Computed values

Experimentally, Mg2Sn (Fm-3m) has a smallest direct gap of 1.2 eV. When antifluorite Mg2Sn (Fm-3m) is calculated with HSE, the calculated least direct gap is 2.05 eV.

When Ti₂MnGeO₆ (R3, No. 146) is calculated with r²SCAN+U, the calculated least direct gap is 1.78 eV.

When MoNa2O4 (Fd-3m) is measured, the optical gap is 4.57 eV (absorption edge from [F(R)hv]^2 plot, UV-Vis diffuse reflectance). When MoNa₂O₄ (Fd3̄m, No. 227) is calculated with PBE0, the calculated least direct gap is 6.94 eV.

We ran HSE on MgS (P6₃mc, No. 186) and found that its calculated least direct gap is 4.53 eV and its calculated band gap with spin-orbit coupling is 4.52 eV.

We ran r²SCAN+rVV10 on Rb₂TeI₄ (I4/mmm, No. 139) and found that its calculated least direct gap is 1.74 eV and its calculated band gap with spin-orbit coupling is 1.62 eV.

We ran HSE on TaCsCl₂F₄ (P4₂/mcm, No. 132) and found that its calculated least direct gap is 5.79 eV, its calculated band gap with spin-orbit coupling is 5.64 eV and its calculated least direct gap with spin-orbit coupling is 5.70 eV.

We ran HSE on PrHo3S6 (P21/m) (remark: 4f levels left out) and found that its calculated least direct gap is 1.79 eV.

We ran HSE on FeBiBa₂O₆ (Fm3̄m, No. 225) and found that its calculated least direct gap is 1.12 eV and its calculated band gap with spin-orbit coupling is 1.15 eV.

When AgYSrCl₆ (P3̄1c, No. 163) is calculated with HSE, the calculated least direct gap is 5.37 eV and the calculated band gap with spin-orbit coupling is 5.29 eV.

We ran HSE on AuErO₂ (R3̄m, No. 166) (remark: 4f levels left out) and found that its calculated least direct gap is 3.54 eV and its calculated band gap with spin-orbit coupling is 3.32 eV.

We ran r²SCAN+rVV10 on FrMgSbTe3 (P21/m) and found that its calculated least direct gap is 1.53 eV, its calculated band gap with spin-orbit coupling is 1.11 eV and its calculated least direct gap with spin-orbit coupling is 1.33 eV.

When AlKTe₂ (I4/mcm, No. 140) is calculated with HSE, the calculated least direct gap is 2.54 eV, the calculated band gap with spin-orbit coupling is 2.26 eV and the calculated least direct gap with spin-orbit coupling is 2.53 eV.